Computed values

We ran PBEsol+DMFT on Co3NiAl6 (space group Amm2) (on the lattice of Ru3NiAl6) and found that its electronic specific-heat coefficient γ is 28.34 mJ/(mol K²).
When Ni2In3 with copper occupying 1 out of 8 nickel sites and antimony occupying 4 out of 12 indium sites is calculated with r2SCAN meta-GGA (remark: it fails the test of stability), the excess volume relative to the pure elements is -12.2 %, the ΔH_f is -0.0688 eV/atom and the energy relative to competing phases is 0.16 eV/atom.
When orthorhombic BaCaBi3 (space group Pnna) is calculated with r2SCAN+rVV10, the E_hull is 12 meV per atom, the E_coh per atom is 3.27 eV per atom, the total density of states (TDOS) at E_F is 0.24 per eV per atom, the bare electronic specific heat coefficient γ is 2.85 mJ/(mol K²), the D_calc is 7.66 g/cm3 and the SOC-corrected formation energy is -0.847 eV per atom.
When hexagonal Zr5CoBi3 (space group P6_3/mcm) is calculated with r2SCAN meta-GGA, the E_hull is 0.0 meV per atom, the E_coh per atom is 4.90 eV per atom, the total density of states (TDOS) at E_F is 0.64 per eV per atom, the bare electronic specific heat coefficient γ is 13.68 mJ/(mol K²), the D_calc is 9.61 g/cm3 and the SOC-corrected formation energy is -0.417 eV per atom.
We ran r2SCAN meta-GGA on Cu9In4 with Zn on 7 of 36 Cu sites (remark: it fails the test of stability) and found that its excess volume relative to the pure elements is -9.06 %, its ΔH_f is -0.0122 eV/atom and its energy relative to competing phases is 0.040 eV/atom.
When orthorhombic Rb2Ba2SbP (space group Cmm2) (element: Ba) is calculated with r2SCAN+rVV10, harmonic, the ratio of the frequencies just above and just below the lowest phonon gap in r2SCAN (1 for a gapless spectrum) is 1.13, the r2SCAN zero-point vibrational energy is 15.8 meV per atom, the vib. entropy (298 K, r2SCAN) is 311.4 J/(mol K), the Ba phonon band center from r2SCAN is 78 cm⁻¹, the barium mean force constant ⟨F⟩ calculated with r2SCAN is 59 N/m and the RMS displacement of Ba along one axis at 0 K (r2SCAN) is 0.0456 angstrom.
When rhombohedral La8GeP3Te4 (space group R-3m) is calculated with r2SCAN+rVV10, the E_hull is 0.0 meV per atom, the E_coh per atom is 5.47 eV per atom, the total density of states (TDOS) at E_F is 0.42 per eV per atom, the bare electronic specific heat coefficient γ is 15.8 mJ/(mol K²), the D_calc is 5.99 g/cm3 and the SOC-corrected formation energy is -1.811 eV per atom.
We ran PBEsol+DMFT on orthorhombic Cr2Te (space group Cmcm) and found that its electronic specific-heat coefficient γ is 10.134 mJ/(mol K²).
When a (0001) surface slab of Cr2Mn (about 12 Å thick ({111} on the underlying cubic axes), with Mo for the outermost Cr) is calculated with PBEsol+DMFT, the electronic specific-heat coefficient γ is 19.800 mJ/(mol K²).
We ran r2SCAN meta-GGA on cubic Pd (space group Fm-3m) and found that its vibrational entropy at 50 K is 3.8 J/(mol K), its vibrational entropy at 100 K is 13.1 J/(mol K), its vibrational entropy at 200 K is 27.4 J/(mol K), its vibrational entropy at 298 K is 36.8 J/(mol K), its vibrational entropy at 600 K is 53.8 J/(mol K) and its vibrational entropy at 1000 K is 66.5 J/(mol K). In the lab, it shows a standard entropy of 8.9 cal/(mol K) (298 K).
When tetragonal TbMnSi (space group P4/nmm) is calculated with r2SCAN meta-GGA, the E_hull is 0.0 meV per atom, the total density of states (TDOS) at E_F is 0.41 per eV per atom, the bare electronic specific heat coefficient γ is 2.88 mJ/(mol K²), the D_calc is 6.91 g/cm3 and the net moment of the non-4f electrons is 0.00 μB per formula unit.
We ran r2SCAN meta-GGA on orthorhombic CaMg2Pd (space group Cmcm) and found that its E_hull is 0.0 meV per atom, its E_coh per atom is 2.88 eV per atom, its total density of states (TDOS) at E_F is 0.54 per eV per atom, its bare electronic specific heat coefficient γ is 5.12 mJ/(mol K²) and its D_calc is 3.51 g/cm3.